compound & symmetry & system & functional & result \\
\hline
HSe2Ta & #160 & - & rVV10 & bulk modulus 53 GPa \\
BaCo2O8P2 & #148 & (0001) surface, Co termination above 3 O & r2SCAN+U & directionally averaged tensile surface stress -1.3 N/m \\
Gd2O5Zr & #63 & (100) surface, Gd2O5Zr termination above Gd2O5Zr & r2SCAN meta-GGA & energy of filled surface states above the top of the valence band 0.45 eV; directionally averaged tensile surface stress 1.2 N/m \\
CdCl6RbSc & #163 & - & r2SCAN+rVV10 & me* 4.00 mₑ \\